Simulation summary

[r²SCAN] ZnGa3Sn (P21/m): imaginary part of the interband dielectric function at 0.5 eV = 156, imaginary part of the interband dielectric function at 0.75 eV = 111, imaginary part of the interband dielectric function at 1 eV = 92, imaginary part of the interband dielectric function at 1.25 eV = 67, imaginary part of the interband dielectric function at 1.5 eV = 54, imaginary part of the interband dielectric function at 2 eV = 28